Computed values

With r2SCAN+rVV10, we obtain for α-PtO2 (P-3m1) a conventional cell volume of 33.96 Å³, a number of atoms in the cell of 3 and a volume per atom of 11.32 Å³.
With PBEsol, we obtain for WMo4Al3 (I4/mcm) a conventional cell volume of 484.2 Å³ and a number of atoms in the cell of 32.
With r2SCAN, we obtain for AlZrBO5 (C2/c) a conventional cell volume (32 atoms) of 287.7 Å³.
Calculations on Ag2ZnGeS2Te2 (Fmm2) with HSE06 yield a conventional cell volume of 835.5 Å³ and a number of formula units Z of 4.